{"compound": "InZn3Ti4", "space_group": "P4/mmm, no. 123", "method": "r2SCAN meta-GGA", "nearest-neighbour Ti–Zn distance [Å]": 2.77, "nearest-neighbour Zn–In distance [Å]": 2.83}
{"compound": "TiCoSr4O8", "space_group": "Cmmm, no. 65", "method": "r2SCAN+U", "nearest-neighbour Co–O distance [Å]": 1.87, "nearest-neighbour Ti–O distance [Å]": 1.94, "nearest-neighbour Sr–O distance [Å]": 2.48}
{"compound": "Ru2MoMg", "space_group": "P4/mmm, no. 123", "method": "r2SCAN meta-GGA", "nearest-neighbour Mo–Ru distance [Å]": 2.63, "nearest-neighbour Mg–Ru distance [Å]": 2.73}
{"compound": "Sr2Ag7Al12", "space_group": "P-6", "method": "r2SCAN meta-GGA", "nearest-neighbour Ag–Al distance [Å]": 2.62, "nearest-neighbour Sr–Ag distance [Å]": 3.31, "nearest-neighbour Sr–Al distance [Å]": 3.38}
{"compound": "GaPt3Pd", "space_group": "Cmcm, no. 63", "method": "r2SCAN meta-GGA", "nearest-neighbour Pt–Ga distance [Å]": 2.65, "nearest-neighbour Pd–Pt distance [Å]": 2.72}
{"compound": "Hg2Cs6Cl", "space_group": "P2_1/c, no. 14", "method": "r2SCAN meta-GGA", "nearest-neighbour Cs–Cl distance [Å]": 3.43, "nearest-neighbour Cs–Hg distance [Å]": 3.85}
{"compound": "CuCmOTe", "space_group": "P4/nmm, no. 129", "method": "r2SCAN meta-GGA", "shortest Cm–O bond length [Å]": 2.34, "nearest-neighbour Cu–Te distance [Å]": 2.65}
{"compound": "Rb3Ag2CrF9", "space_group": "P-3m1", "method": "r2SCAN+U", "nearest-neighbour Cr–F distance [Å]": 1.92, "nearest-neighbour Ag–F distance [Å]": 2.21, "nearest-neighbour Rb–F distance [Å]": 2.96}
{"compound": "AlAu2Mg2", "space_group": "P4/mbm, no. 127", "method": "r2SCAN meta-GGA", "nearest-neighbour Au–Al distance [Å]": 2.64, "nearest-neighbour Mg–Au distance [Å]": 2.71}
{"compound": "PbCdMnCl6", "space_group": "P-31c", "method": "r2SCAN+U+rVV10", "nearest-neighbour Mn–Cl distance [Å]": 2.54, "nearest-neighbour Cd–Cl distance [Å]": 2.62, "nearest-neighbour Pb–Cl distance [Å]": 2.89}
{"compound": "Rh3CaSb2", "space_group": "C2/m, no. 12", "method": "r2SCAN meta-GGA", "nearest-neighbour Rh–Sb distance [Å]": 2.53, "nearest-neighbour Ca–Sb distance [Å]": 3.14}
{"compound": "CuPt2La", "space_group": "R-3m, no. 166", "method": "r2SCAN meta-GGA", "nearest-neighbour Pt–Cu distance [Å]": 2.60, "nearest-neighbour La–Pt distance [Å]": 3.11, "nearest-neighbour La–Cu distance [Å]": 3.18}
{"compound": "La2In8Sn", "space_group": "P4/mmm", "method": "r2SCAN meta-GGA", "nearest-neighbour In–Sn distance [Å]": 3.15, "dNN(In–In) [Å]": 3.32, "nearest-neighbour La–In distance [Å]": 3.32}
{"compound": "C14H32Br6P2Se", "space_group": "P-1, no. 2", "method": "r2SCAN+rVV10", "nearest-neighbour C–H distance [Å]": 1.09, "nearest-neighbour C–P distance [Å]": 1.80, "nearest-neighbour P–Br distance [Å]": 2.16, "nearest-neighbour Se–Br distance [Å]": 2.60}
{"compound": "Pb2MnUO6", "space_group": "C2/m", "method": "r2SCAN+U", "nearest-neighbour U–O distance [Å]": 1.98, "nearest-neighbour Mn–O distance [Å]": 2.18, "nearest-neighbour Pb–O distance [Å]": 2.50}
{"compound": "Ga3Ir2Li3", "space_group": "R3m, no. 160", "method": "r2SCAN meta-GGA", "nearest-neighbour Li–Ga distance [Å]": 2.50, "nearest-neighbour Ir–Ga distance [Å]": 2.54, "dNN(Li–Li) [Å]": 2.57}
{"compound": "AuPdFe", "space_group": "C2/m, no. 12", "method": "r2SCAN meta-GGA", "dNN(Fe–Fe) [Å]": 2.39, "nearest-neighbour Fe–Pd distance [Å]": 2.59, "nearest-neighbour Fe–Au distance [Å]": 2.67}
{"compound": "AuYSrSe3", "space_group": "P2_1/m, no. 11", "method": "r2SCAN+rVV10", "nearest-neighbour Au–Se distance [Å]": 2.65, "nearest-neighbour Y–Se distance [Å]": 2.85, "nearest-neighbour Sr–Se distance [Å]": 3.10}
{"compound": "MoSc2CaO6", "space_group": "P1, no. 1", "method": "r2SCAN+U", "nearest-neighbour Mo–O distance [Å]": 2.01, "nearest-neighbour Sc–O distance [Å]": 2.03, "nearest-neighbour Ca–O distance [Å]": 2.24}
{"compound": "Y2GaAl", "space_group": "P21/m", "method": "r2SCAN meta-GGA", "nearest-neighbour Ga–Al distance [Å]": 2.60, "nearest-neighbour Y–Ga distance [Å]": 3.06}
{"compound": "RhNi15Fe4", "space_group": "P4/mmm, no. 123", "method": "r2SCAN meta-GGA", "nearest-neighbour Fe–Ni distance [Å]": 2.48, "dNN(Ni–Ni) [Å]": 2.48, "nearest-neighbour Ni–Rh distance [Å]": 2.50}
{"compound": "DyK2SbTe4", "space_group": "P2/m, no. 10", "method": "r2SCAN+rVV10", "nearest-neighbour Dy–Te distance [Å]": 3.09, "nearest-neighbour Sb–Te distance [Å]": 3.09, "nearest-neighbour K–Te distance [Å]": 3.49}
{"compound": "OsK2RbO4", "space_group": "I-4m2, no. 119", "method": "r2SCAN meta-GGA", "nearest-neighbour Os–O distance [Å]": 1.84, "nearest-neighbour K–O distance [Å]": 2.66, "nearest-neighbour Rb–O distance [Å]": 2.93}
{"compound": "Os2LaSi2", "space_group": "I4/mmm, no. 139", "method": "r2SCAN meta-GGA", "nearest-neighbour Os–Si distance [Å]": 2.39, "nearest-neighbour La–Os distance [Å]": 3.28}